First-principles data

Ru₂SrSb₂ (I4/mmm) was studied in r²SCAN, where its formation energy equals -0.51 eV/atom.

Within r²SCAN, Pd₂Sr₃As₄ (C2/m) is found to have a formation energy of -1.05 eV/atom.

Lu6TeO12 (R-3) was studied in optB86b-vdW (remark: doubtful: it includes the strain energy of another functional's geometry), where its formation energy equals -3.32 eV/atom.

PdMgC (P4₂/mmc) was studied in r²SCAN, where its formation energy equals 0.39 eV/atom.

Sc₄Ge₃ (I-43d) was studied in HSE, where its formation energy equals -0.92 eV/atom.

Within r²SCAN, PdAgLa₂O₆ (P-1) is found to have a formation energy of -2.08 eV/atom.

Ga₃In₂ScO₉ (P6₃cm) was studied in r²SCAN, where its formation energy equals -2.29 eV/atom.

Within PET-OMat-S (machine-learned potential), Ni₃CoY₂Si₄ (P-4m2) is found to have a formation energy of -0.83 eV/atom.

Within BEEF-vdW, Al₃In₉O₂ (P-3m1) (remark: doubtful: it includes the strain energy of another functional's geometry) is found to have a formation energy of -0.05 eV/atom.

C28H40B2N8Ni (P-1) was studied in r2SCAN+rVV10, where its formation energy equals -0.09 eV/atom.

rhombohedral CoZrF6 (R-3) was studied in r2SCAN+U, where its formation energy equals -3.40 eV/atom.

Within r²SCAN, BaAu2GaAl (I-4m2) is found to have a formation energy of -0.63 eV/atom.

MgAg₂SiS₄ (Pmn2₁) was studied in LAK (remark: doubtful: it includes the strain energy of another functional's geometry), where its formation energy equals -0.85 eV/atom.

HoCuP2 (P4/nmm) was studied in r²SCAN, where its formation energy equals -1.00 eV/atom.

Within rev-vdW-DF2, SrHfF6 (R-3m) is found to have a formation energy of -3.96 eV/atom.

Within r²SCAN, HfCaO₃ (R3c) is found to have a formation energy of -3.64 eV/atom. As measured, HfCaO3 (Pnma) has a formation enthalpy of -433 kcal/mol (298 K).

Within r²SCAN, In₂K₄Si₈O₂₁ (P2₁/c) is found to have a formation energy of -2.75 eV/atom.

CoNb₂Si₂ (Immm) was studied in r²SCAN, where its formation energy equals -0.69 eV/atom.

InY₂Se (Cmcm) was studied in r2SCAN+rVV10, where its formation energy equals -1.35 eV/atom.

Within r²SCAN, AlBiO₄ (Cmmm) is found to have a formation energy of -1.84 eV/atom.

Sc₂C (P6₃mc) was studied in r2SCAN+D3(BJ), where its formation energy equals -0.62 eV/atom.

Cu2Zn3Al (Fddd) was studied in r²SCAN, where its formation energy equals -0.07 eV/atom.

Ag₈Ca₁₉N₇ (Fm-3m) was studied in r²SCAN, where its formation energy equals -0.61 eV/atom.

Within rVV10, WSiO₄ (I4₁md) (remark: doubtful: it includes the strain energy of another functional's geometry) is found to have a formation energy of -2.21 eV/atom.

Np₃AcK₄O₁₂ (Im-3m) was studied in r²SCAN, where its formation energy equals -2.94 eV/atom.

Ni₃Ca₄C₄N (C2/m) was studied in r²SCAN, where its formation energy equals -0.35 eV/atom.

Within SevenNet-l3i5 (machine-learned potential), VMoSSe₃ (P3m1) (remark: doubtful: it includes the strain energy of another functional's geometry) is found to have a formation energy of -0.60 eV/atom.

Within AM05, In₂ScKBr₆ (R3) (remark: doubtful: it includes the strain energy of another functional's geometry) is found to have a formation energy of -1.31 eV/atom.

V₅Si₂As (I4/mcm) was studied in r²SCAN, where its formation energy equals -0.57 eV/atom.

Within r2SCAN+rVV10, GaZr₂N (R-3m) is found to have a formation energy of -1.28 eV/atom.

Nb6RuPd (I4/mmm) was studied in r²SCAN, where its formation energy equals -0.14 eV/atom.

Within r2SCAN+U+rVV10, LiVCl4 (P-1) is found to have a formation energy of -1.68 eV/atom.